Calculated properties

CsBiS2 (R3m) by r²SCAN -> shear modulus (Hill average) 21.22 GPa, Young's modulus (Hill average) 54.09 GPa, elastic constant C11 66.75 GPa, elastic constant C12 25.64 GPa, elastic constant C13 24.77 GPa
KTl2Br4 (P2/m) by r²SCAN+rVV10 -> sizes of spin moments (with spin-orbit coupling, Br) 0.13 μB
Pb2Gd2O7 (Fd-3m) by r²SCAN -> electrons per atom (filled shells, Pb 6s) 0.9, band centre from the valence band top (filled shells, Pb 6s) -6.98 eV, electrons per atom (filled shells, Pb 6p) 0.9, band centre from the valence band top (filled shells, Pb 6p) -3.45 eV, electrons per atom (filled shells, Gd 5d) 1.1, band centre from the valence band top (filled shells, Gd 5d) -2.44 eV
CaMg2NpO6 (R3) by r²SCAN -> net magnetic moment 0.10 μB/atom
Li7In2 (P-3m1) by r²SCAN -> unscreened plasma energy of free electrons 5.58 eV, least unscreened plasma energy over polarisations 5.04 eV, lowest plasmon 10.39 eV, plasmonic quality −ε1/ε2 at 633 nm 2.5, sunlight absorbed by an opaque piece 27 %, daylight through a 10 nm film 65 %
YTiO3F (C2/m) by r²SCAN -> formation energy -3.75 eV/atom
plumboselite (Pb3O2(SeO3)) (Cmc21) by r²SCAN+rVV10 -> shear modulus 20.8 GPa, Young's modulus 53.1 GPa, Poisson ratio 0.28, density 8.08 g/cm³, hydrostatic bulk modulus 37.5 GPa, universal anisotropy index 0.75; vs lab value: density 7.952 g/cm³ (plumboselite, orthorhombic, X-ray density)
Nb2RhTe6 (C2/m) by r²SCAN+rVV10 -> formation energy -0.46 eV/atom
Pb3Si13 (R3m), at 2 gigapascals by WC -> density of states within about 0.4 eV of the Fermi level 0.158 states/eV per atom
C13H12Br2N4OPb (P-1) by r²SCAN+rVV10 -> bulk over shear modulus 2.31, longitudinal sound speed 3.20 km/s, transverse sound speed 1.68 km/s, mean sound speed 1.88 km/s, Debye temperature 249 K, minimum lattice thermal conductivity 0.72 W/(m K)
Fe4Pt5Zn (C2/m) by r²SCAN -> largest atomic moment 3.39 μB, magnetisation 1.21 T, size of the spin polarisation at Fermi level 58 %, lead of parallel spins over the best other order 11 meV per magnetic atom
PdSn4/6H-SiC (0001) stack by r²SCAN -> interface energy 1.45 J/m²